Si40N40O20 glass, Cl on the N site (Cl_{N}) by DFT-HSE06 (remark: this method missed its lab check in oxides; a learned potential made the glass; only 2 of 6 sites gave a value) → standard deviation of the site distribution of vertical levels for the +1 to +2 transition, referenced to the valence band top 0.02 eV, standard deviation of the site distribution of vertical levels for the +1 to 0 transition, referenced to the valence band top 0.15 eV
amorphous In2O3, Ni on In's site by DFT-HSE06 (remark: this method missed its lab check; a learned potential made the glass; often inside a band) → standard deviation of the site distribution of vertical levels for the 0 to -1 transition, referenced to the valence band top 0.36 eV
amorphous ZnSnO3, interstitial O by DFT-HSE06 (remark: this method missed its lab check; a learned potential made the glass; only 3 of 6 sites gave a value; often inside a band) → standard deviation of the site distribution of vertical levels for the 0 to +1 transition, referenced to the valence band top 0.11 eV
Hf33.33O66.67 glass, Zn interstitial (Zn_{i}) by DFT-HSE06 (remark: this method missed its lab check; a learned potential made the glass) → standard deviation of the site distribution of vertical levels for the +1 to +2 transition, referenced to the valence band top 0.16 eV, standard deviation of the site distribution of vertical levels for the +1 to 0 transition, referenced to the valence band top 0.18 eV, standard deviation of the site distribution of vertical levels for the 0 to +1 transition, referenced to the valence band top 0.10 eV
Al25Hf12.5O62.5 glass, O self-interstitial (O_{i}) by DFT-HSE06 (remark: this method missed its lab check; a learned potential made the glass; only 3 of 6 sites gave a value) → standard deviation of the site distribution of vertical levels for the +1 to 0 transition, referenced to the valence band top 0.17 eV
Nb28.57O71.43 glass, Sb on the Nb site (Sb_{Nb}) by DFT-HSE06 (remark: this method missed its lab check; a learned potential made the glass; only 3 of 6 sites gave a value) → standard deviation of the site distribution of vertical levels for the +1 to 0 transition, referenced to the valence band top 0.10 eV
Ta28.57O71.43 glass, Bi on the Ta site (Bi_{Ta}) by DFT-HSE06 (remark: this method missed its lab check; a learned potential made the glass; only 3 of 6 sites gave a value) → standard deviation of the site distribution of vertical levels for the +1 to 0 transition, referenced to the valence band top 0.88 eV, standard deviation of the site distribution of vertical levels for the 0 to +1 transition, referenced to the valence band top 0.22 eV, standard deviation of the site distribution of vertical levels for the -3 to -2 transition, referenced to the valence band top 0.30 eV
Sn33.33O66.67 glass, Ge on the Sn site (Ge_{Sn}) by DFT-HSE06 (remark: this method missed its lab check; a learned potential made the glass; only 2 of 6 sites gave a value) → standard deviation of the site distribution of vertical levels for the +1 to 0 transition, referenced to the valence band top 0.30 eV, standard deviation of the site distribution of vertical levels for the -2 to -1 transition, referenced to the valence band top 0.57 eV